DFT results

Compound & Symmetry & Theory & Result \\
\hline
Sc$_2$InP & C2/m, monoclinic & SOGGA11 & unit-cell volume 185.2 Å³; number of formula units Z 2 \\
GeBi$_2$SeTe$_3$ & R3m, rhombohedral & rev-vdW-DF2 & unit-cell volume (hexagonal axes, Z = 3) 633.9 Å³; volume per atom 30.19 Å³ \\
orthorhombic platinum monogermanide & - & rev-vdW-DF2 & volume of the conventional unit cell 133.0 Å³; number of atoms in the cell 8 \\
SrAg$_2$SbCl$_8$ & P2/m, monoclinic & r2SCAN+rVV10 & unit cell volume 319.4 Å³; number of atoms in the cell 12 \\
Li5Sn2 & R-3m & PET-OMAD-S (machine-learned potential) & unit cell volume (hexagonal axes, 21 atoms) 367.4 Å³; volume per atom 17.50 Å³ \\
OsSeI & P2$_1$/c, monoclinic & optB86b-vdW & cell volume V (12 atoms) 272.2 Å³; volume per atom 22.68 Å³ \\
RbCd$_4$P$_2$As & P4/mmm, tetragonal & hybrid DFT (HSE06) & volume of the conventional unit cell (Z = 1) 212.6 Å³ \\
Y$_3$AlS & R$\bar{3}$m, rhombohedral & DFT (PBEsol) & cell volume (hexagonal axes) 391.9 Å³; number of formula units Z 3 \\
SnSi$_4$Ge$_5$ & I$\bar{4}$, tetragonal & rSCAN & unit cell volume 453.5 Å³; number of formula units Z 2 \\
V$_5$Fe$_8$Al$_3$ & Pm$\bar{3}$m, cubic & DFT (r2SCAN) & conventional cell volume 187.5 Å³; number of formula units Z 1; volume per atom 11.72 Å³ \\
TaAlGe & I4mm, tetragonal & DFT (PBEsol) & cell volume V (Z = 2) 96.40 Å³ \\
cubic strontium stannate & Pm$\bar{3}$m, cubic & r2SCAN+rVV10 & unit cell volume (5 atoms) 66.61 Å³ \\
triclinic C6H14AgN4O12 & P-1 & r2SCAN+D3(BJ) & unit cell volume 335.3 Å³; number of formula units Z 1 \\
La$_2$W$_4$SiGe$_3$C$_2$ & I4mm, tetragonal & rev-vdW-DF2 & unit cell volume 407.7 Å³; number of formula units Z 2 \\
TlAlAs2 & P4/mmm & PBE+D3(BJ) & unit-cell volume 86.01 Å³; number of formula units Z 1; volume per atom 21.50 Å³ \\
Na2SbNbO6 & P4/mmm & MACE-MPA-0 (machine-learned potential) & volume of the conventional unit cell (10 atoms) 126.5 Å³; volume per atom 12.65 Å³ \\